Simulation summary

| Crystal | Symmetry | Theory | Result |
|---|---|---|---|
| RhNi$_5$Ti$_6$ | C2/m | r2SCAN | Ti 3d electron count per atom (filled states) 2.9; occupied Ti 3d band centre relative to E$_F$ -2.22 eV; Ni 3d electron count per atom (filled states) 8.8; occupied Ni 3d band centre relative to E$_F$ -2.49 eV; Rh 4d electron count per atom (filled states) 8.3; occupied Rh 4d band centre relative to E$_F$ -3.55 eV |
| InZrSb | P4/nmm | r²SCAN+rVV10 | Zr 4d electron count per atom (filled states) 3.2; occupied Zr 4d band centre relative to E$_F$ -1.90 eV; In 5s electron count per atom (filled states) 1.4; occupied In 5s band centre relative to E$_F$ -4.58 eV; In 5p electron count per atom (filled states) 1.7; Sb 5s electron count per atom (filled states) 1.5 |
| U$_2$Sr$_2$O$_7$ | Imma | r²SCAN+U | U 6d electron count per atom (filled states) 1.6; uranium 6d band centre (filled states only, valence band top at zero) -4.12 eV; U 5f electron count per atom (filled states) 2.6; uranium 5f band centre (filled states only, valence band top at zero) -1.64 eV; O 2p electron count per atom (filled states) 4.8; oxygen 2p band centre (filled states only, valence band top at zero) -3.02 eV |
| Bi$_2$SeSI$_2$ | Pm | r²SCAN+rVV10 | Bi 6s electron count per atom (filled states) 2.0; bismuth 6s band centre (filled states only, valence band top at zero) -9.97 eV; Bi 6p electron count per atom (filled states) 2.3; Se 4p electron count per atom (filled states) 4.5; selenium 4p band centre (filled states only, valence band top at zero) -1.79 eV; S 3p electron count per atom (filled states) 4.6 |
| Cs6Au2BrCl3 | C2/m | r²SCAN+rVV10 | Cs 5p electron count per atom (filled states) 6.0; cesium 5p band centre (filled states only, valence band top at zero) -7.33 eV; Au 5d electron count per atom (filled states) 10; gold 5d band centre (filled states only, valence band top at zero) -1.09 eV; Br 4p electron count per atom (filled states) 5.8; bromine 4p band centre (filled states only, valence band top at zero) -1.32 eV |
| AlCu | I4$_1$/amd | r2SCAN | Cu 3d electron count per atom (filled states) 9.7; occupied Cu 3d band centre relative to E$_F$ -4.10 eV; Al 3p electron count per atom (filled states) 2.6; occupied Al 3p band centre relative to E$_F$ -4.55 eV |
| OsUB$_4$ | Cmmm | r2SCAN | U 6d electron count per atom (filled states) 2.6; occupied U 6d band centre relative to E$_F$ -4.94 eV; U 5f electron count per atom (filled states) 2.9; occupied U 5f band centre relative to E$_F$ -1.09 eV; Os 5d electron count per atom (filled states) 6.6; occupied Os 5d band centre relative to E$_F$ -3.95 eV |
| AuPd$_4$Mo | Pmmm | r2SCAN | Mo 4d electron count per atom (filled states) 5.0; occupied Mo 4d band centre relative to E$_F$ -2.85 eV; Pd 4d electron count per atom (filled states) 9.3; occupied Pd 4d band centre relative to E$_F$ -3.01 eV; Au 5d electron count per atom (filled states) 9.7; occupied Au 5d band centre relative to E$_F$ -4.24 eV |
| Bi$_2$ClF$_5$ | Immm | r2SCAN | F 2p electron count per atom (filled states) 5.6; fluorine 2p band centre (filled states only, valence band top at zero) -2.97 eV |
| Y2Ru2Ge | C2/c | r2SCAN | Y 4d electron count per atom (filled states) 1.9; occupied Y 4d band centre relative to E$_F$ -2.24 eV; Ru 4d electron count per atom (filled states) 7.5; occupied Ru 4d band centre relative to E$_F$ -2.14 eV; Ge 4s electron count per atom (filled states) 1.4; occupied Ge 4s band centre relative to E$_F$ -9.12 eV |
| VMnS$_4$ | C2/m | r²SCAN+rVV10 | Mn 3d electron count per atom (filled states) 5.3; occupied Mn 3d band centre relative to E$_F$ -3.59 eV; V 3d electron count per atom (filled states) 3.7; occupied V 3d band centre relative to E$_F$ -2.59 eV; S 3p electron count per atom (filled states) 4.5; occupied S 3p band centre relative to E$_F$ -3.25 eV |
| CoNaCsI$_4$ | P2$_1$/m | r²SCAN+U+rVV10 | Cs 5p electron count per atom (filled states) 6.0; cesium 5p band centre (filled states only, valence band top at zero) -7.50 eV; Co 3d electron count per atom (filled states) 7.4; cobalt 3d band centre (filled states only, valence band top at zero) -3.59 eV; I 5p electron count per atom (filled states) 5.6; iodine 5p band centre (filled states only, valence band top at zero) -1.28 eV |
| Mg2TiNbN4 | P2/m | r2SCAN | Ti 3d electron count per atom (filled states) 2.3; occupied Ti 3d band centre relative to E$_F$ -4.39 eV; Nb 4d electron count per atom (filled states) 3.1; occupied Nb 4d band centre relative to E$_F$ -5.04 eV; N 2p electron count per atom (filled states) 4.5; occupied N 2p band centre relative to E$_F$ -4.48 eV |
| PbMn(SO4)2 | P43212 | r²SCAN+U | Pb 6s electron count per atom (filled states) 2.0; lead 6s band centre (filled states only, valence band top at zero) -5.31 eV; Pb 6p electron count per atom (filled states) 0.8; lead 6p band centre (filled states only, valence band top at zero) -4.77 eV; Mn 3d electron count per atom (filled states) 5.1; manganese 3d band centre (filled states only, valence band top at zero) -1.83 eV |
| U3Cu3Sb4 | I-43d | r2SCAN | U 6d electron count per atom (filled states) 2.6; U 5f electron count per atom (filled states) 3.2; Cu 3d electron count per atom (filled states) 9.7; occupied Cu 3d band centre relative to E$_F$ -4.01 eV; Sb 5s electron count per atom (filled states) 1.5 |
| YZrPSe | R3m | r2SCAN | Y 4d electron count per atom (filled states) 2.2; Zr 4d electron count per atom (filled states) 3.0; occupied Zr 4d band centre relative to E$_F$ -3.33 eV; P 3p electron count per atom (filled states) 3.8; occupied P 3p band centre relative to E$_F$ -3.91 eV; Se 4p electron count per atom (filled states) 4.6 |